First-principles data

DFT-r2SCAN predicts that Au3Zn2Al2 (C2/m) has a plasma frequency of 7.15 eV, a rms Fermi velocity of 10.7 ×10⁵ m/s, a resistivity times mean free path of 10.8 ×10⁻¹⁶ Ω m², a lowest plasma frequency of 6.48 eV, a highest plasma frequency of 8.00 eV and a resistivity times mean free path along best axis of 8.94 ×10⁻¹⁶ Ω m².
DFT-r2SCAN gives Pd9Zr2Sc (P4/mmm) a plasma frequency of 3.56 eV, a rms Fermi velocity of 8.26 ×10⁵ m/s, a resistivity times mean free path of 33.0 ×10⁻¹⁶ Ω m², a lowest plasma frequency of 3.37 eV, a highest plasma frequency of 3.65 eV and a resistivity times mean free path along best axis of 31.0 ×10⁻¹⁶ Ω m².